Computed values

RbS3Cl (R3m) by SevenNet-l3i5 (machine-learned potential) → V/N 32.2 Å3/atom
Ba2FeTaO6 (P4/mmm) by r²SCAN+U → site magnetic moment (max.) 3.78 Bohr magnetons, saturation magnetization 0.00 T, E(lowest non-FM order) − E(FM) -277 meV per magnetic atom